First-principles data

compound	symmetry	theory	result
LaZrPN4	Cmcm, no. 63	r²SCAN+rVV10	conventional cell volume 357.3 Å³; number of atoms in the cell 28
PuRhB4	Pbam, no. 55	DFT-r2SCAN	conventional cell volume (24 atoms) 247.2 Å³
BaTi10O20	P-1, no. 2	r²SCAN+U	conventional cell volume (62 atoms) 769.4 Å³
Al5PtNi2	I4/mmm, no. 139	PET-OMat-S (machine-learned potential)	conventional cell volume (16 atoms) 217.1 Å³
Co8CN	Fm-3m, no. 225	MACE-MPA-0 (machine-learned potential)	conventional cell volume (Z = 4) 403.0 Å³
NaFeTiO4	Pmc21, no. 26	r²SCAN+U	conventional cell volume (28 atoms) 292.6 Å³
MnFe3Co4	P4/mmm, no. 123	DFT-r2SCAN	conventional cell volume (Z = 1) 92.00 Å³
HfGa2	P6/mmm, no. 191	rMS-RPBEl	conventional cell volume 51.87 Å³; number of formula units Z 1; volume per atom 17.29 Å³
TaSn	P-3m1	DFT-r2SCAN	conventional cell volume (80 atoms) 2119 Å³; volume per atom 26.49 Å³
Ti8FeRh3	P4/mmm, no. 123	DFT-r2SCAN	conventional cell volume (Z = 1) 179.5 Å³
Mo3Ru2Cu3	R32	DFT-r2SCAN	conventional cell volume (hexagonal axes) 332.2 Å³; number of atoms in the cell 24
In3GaSbP3	R3m, no. 160	PET-OMat-S (machine-learned potential)	conventional cell volume (hexagonal axes) 654.8 Å³; number of formula units Z 3